Simulation summary

r2SCAN run on Ti7P4 (space group C2/m) finished: total magnetic moment per atom = 0.0 μB per atom